First-principles data

| Compound | Space group | Case | Method | Remark | Result |
|---|---|---|---|---|---|
| brannerite-type magnesium metavanadate | C2/m, No. 12 | Vac_V defect, growth conditions most conducive to defect formation | r²SCAN with HSE06 band edges | - | formation energy (charge -4, Fermi level at VBM) 17.65 eV; formation energy (charge -5, Fermi level at VBM) 22.25 eV |
| Bi4 Se7 Si1 | P3̄m1, No. 164 | V_Bi defect, Wyckoff 2d, x = 1/3, y = 2/3, z = 0.15, chemical potentials most favourable to this defect | r²SCAN+rVV10 with HSE06 band edges | further charges may be stable; By its imaginary polar vibration the perfect crystal would distort at 0 K, and these numbers are for the undistorted form | formation energy (charge 0, Fermi level at VBM) 0.58 eV; formation energy (charge -1, Fermi level at VBM) 1.21 eV |